Simulation summary

formula & symmetry & functional & unit cell volume [Å³] & number of formula units Z & volume per atom [Å³] \\
\hline
monoclinic Si$_{2}$C$_{3}$ & C2/m & PBEsol & 196.9 & 4 & 9.846 \\